vdW-DF3-opt1 predicts that Au5NiP [#123] has a volume of the unit cell of 117.2 Å³ and a number of formula units Z of 1.
HSE06 predicts that RaSrSeTe [R3m] has a volume of the unit cell (hexagonal axes, Z = 3) of 463.0 Å³ and a volume per atom of 38.58 Å³.
PBE gives YSc2In2N5 [R3m] a cell volume V (hexagonal axes, 30 atoms) of 382.9 Å³.
PBEsol gives ScGaN2 [#12] a cell volume of 166.3 Å³, a number of formula units Z of 4 and a volume per atom of 10.39 Å³.
PBEsol predicts that gallium(III) arsenide [#194] has a unit cell volume (Z = 2) of 75.32 Å³.
r2SCAN predicts that Sc2HgAl [#123] has a conventional cell volume of 81.69 Å³ and a number of formula units Z of 1.
r2SCAN+D4 gives NbO2F [Pma2] a volume of the conventional unit cell (8 atoms) of 119.7 Å³ and a volume per atom of 14.96 Å³.
SevenNet-l3i5 (machine-learned potential) gives Cd5MgSe6 [#164] a unit-cell volume of 279.7 Å³ and a number of formula units Z of 1.
PBE gives Ti2TaNiPd2Ge3 [#38] a unit-cell volume (Z = 2) of 277.7 Å³.
PBE predicts that ZrSiN2 [#59] has a unit cell volume of 80.69 Å³ and a number of atoms in the cell of 8.
PBE gives VPd2Pb [#225] (remark: not the ground state) a conventional cell volume of 281.1 Å³, a number of formula units Z of 4 and a volume per atom of 17.57 Å³.
r2SCAN gives Co7Ge [#25] a unit cell volume (Z = 1) of 88.08 Å³ and a volume per atom of 11.01 Å³.
PBEsol gives Pb3In2Zn2P4 [#164] a cell volume V (11 atoms) of 246.1 Å³ and a volume per atom of 22.37 Å³.
r2SCAN+D3(BJ) gives Li3In [Fm-3m] a cell volume V of 282.7 Å³ and a number of atoms in the cell of 16.
SCAN gives rock-salt CaSe [Fm-3m] a volume of the unit cell (8 atoms) of 208.8 Å³ and a volume per atom of 26.11 Å³.
PBEsol gives ordered Ba0.75Ca0.25MgPH [#107] a cell volume (32 atoms) of 645.6 Å³ and a volume per atom of 20.17 Å³.
r2SCAN gives MgAlB4 [#191] a unit cell volume of 53.41 Å³ and a number of atoms in the cell of 6.
r2SCAN predicts that Ga2B [#2] has a unit-cell volume of 1119 Å³ and a number of atoms in the cell of 72.
r2SCAN gives CaNiRhGa2 [#119] a cell volume V (Z = 2) of 173.0 Å³.
OFR2 predicts that NbMnNiAl [#216] has a conventional cell volume of 208.3 Å³, a number of atoms in the cell of 16 and a volume per atom of 13.02 Å³.
r2SCAN+D4 predicts that CdI2-type GeI2 [P-3m1] has a unit cell volume of 108.7 Å³ and a number of formula units Z of 1.
r2SCAN gives YPdHgGe2 [F222] a volume of the conventional unit cell of 394.6 Å³ and a number of formula units Z of 4.
PBEsol predicts that Mn2AgSnS4 [#121] has a volume of the unit cell (Z = 2) of 348.6 Å³ and a volume per atom of 21.79 Å³.
r2SCAN predicts that LiMgO [#164] has a conventional cell volume of 84.54 Å³ and a number of atoms in the cell of 6.
r2SCAN predicts that Ca2Pd5Ga4 [#69] has a unit cell volume (Z = 4) of 827.6 Å³.
r2SCAN+rVV10 gives SrAg2 [#74] a unit cell volume (Z = 4) of 299.3 Å³.
EAM (force field) gives Co2Cu7 [P-31m] a volume of the conventional unit cell (9 atoms) of 105.0 Å³.
HSE06 predicts that LuAlH6 [#225] has a unit-cell volume of 425.6 Å³, a number of atoms in the cell of 32 and a volume per atom of 13.30 Å³.
AM05 gives La2Zn4Ge2CN [#12] a cell volume V (Z = 2) of 337.2 Å³ and a volume per atom of 16.86 Å³.
r2SCAN+rVV10 predicts that cubic pyrochlore yttrium pyrogermanate has a unit cell volume of 968.0 Å³ and a number of formula units Z of 8.
r2SCAN gives Ti7FeN2 [#225] (remark: not the ground state) a conventional cell volume (Z = 4) of 560.0 Å³ and a volume per atom of 14.00 Å³.
MACE-MPA-0 (machine-learned potential) predicts that Fe7Mn [Cmmm] has a cell volume of 187.1 Å³ and a number of formula units Z of 2.